{"compound": "3R-Nb2CS2", "method": "r2SCAN+rVV10", "mean Bader basin volume V_Bader of Nb [Å³]": 11.4, "mean Bader basin volume V_Bader of C [Å³]": 12.0, "mean Bader basin volume V_Bader of S [Å³]": 22.6}
{"compound": "RbAuPuS3", "space_group": "Cmcm", "method": "r2SCAN+rVV10", "mean Bader basin volume V_Bader of Rb [Å³]": 26.9, "mean Bader basin volume V_Bader of Au [Å³]": 22.6, "mean Bader basin volume V_Bader of Pu [Å³]": 18.5, "mean Bader basin volume V_Bader of S [Å³]": 28.2}
{"compound": "AlI3Cl4", "space_group": "Pmn21", "method": "r2SCAN+rVV10", "mean Bader basin volume V_Bader of Al [Å³]": 4.5, "mean Bader basin volume V_Bader of I [Å³]": 42.5, "mean Bader basin volume V_Bader of Cl [Å³]": 34.2}
{"compound": "Nb9WO25", "space_group": "C2", "method": "r2SCAN+U", "mean Bader basin volume V_Bader of Nb [Å³]": 9.5, "mean Bader basin volume V_Bader of W [Å³]": 10.7, "mean Bader basin volume V_Bader of O [Å³]": 15.1}
{"compound": "Rh2Se3", "space_group": "R-3c", "method": "r2SCAN meta-GGA", "mean Bader basin volume V_Bader of Rh [Å³]": 15.7, "mean Bader basin volume V_Bader of Se [Å³]": 21.2}
{"compound": "ordered CaAu2Ga1.5Al0.5", "space_group": "P-4m2", "method": "r2SCAN meta-GGA", "mean Bader basin volume V_Bader of Ca [Å³]": 14.5, "mean Bader basin volume V_Bader of Au [Å³]": 28.5, "mean Bader basin volume V_Bader of Ga [Å³]": 16.5, "mean Bader basin volume V_Bader of Al [Å³]": 9.7}
{"compound": "Cu2InSn", "space_group": "Pmm2", "method": "r2SCAN meta-GGA", "mean Bader basin volume V_Bader of Cu [Å³]": 13.9, "mean Bader basin volume V_Bader of In [Å³]": 21.5, "mean Bader basin volume V_Bader of Sn [Å³]": 25.1}
{"compound": "La2Co3", "space_group": "Cmce", "method": "r2SCAN meta-GGA", "mean Bader basin volume V_Bader of La [Å³]": 23.3, "mean Bader basin volume V_Bader of Co [Å³]": 17.8}
{"compound": "La6Ru2Ge", "space_group": "C2/c", "method": "r2SCAN meta-GGA", "mean Bader basin volume V_Bader of La [Å³]": 29.0, "mean Bader basin volume V_Bader of Ru [Å³]": 26.9, "mean Bader basin volume V_Bader of Ge [Å³]": 38.0}
{"compound": "SrMg6In2", "space_group": "P4/mmm", "method": "r2SCAN meta-GGA", "mean Bader basin volume V_Bader of Sr [Å³]": 22.4, "mean Bader basin volume V_Bader of Mg [Å³]": 18.3, "mean Bader basin volume V_Bader of In [Å³]": 49.9}
{"compound": "Pd14AuSn", "space_group": "Amm2", "method": "r2SCAN meta-GGA", "mean Bader basin volume V_Bader of Pd [Å³]": 15.3, "mean Bader basin volume V_Bader of Au [Å³]": 17.3, "mean Bader basin volume V_Bader of Sn [Å³]": 14.7}
{"compound": "RaAt2", "space_group": "Fm-3m", "method": "r2SCAN+rVV10", "mean Bader basin volume V_Bader of Ra [Å³]": 34.7, "mean Bader basin volume V_Bader of At [Å³]": 58.4}